DFT (r2SCAN) gives Ba2ZnTeO6 in Fm-3m a mass-specific heat capacity at 300 K of 0.372 J/g·K.
DFT (r2SCAN) predicts that magnesium germanium arsenide (MgGeAs2) in I-42d, No. 122 has a mass-specific heat capacity at 300 K of 0.374 J/g·K.
DFT (r2SCAN) predicts that triclinic CaO5Si2 has a mass-specific heat capacity at 300 K of 0.731 J/g·K.
DFT (r2SCAN) gives chalcopyrite AGSe in I-42d, No. 122 a mass-specific heat capacity at 300 K of 0.285 J/g·K.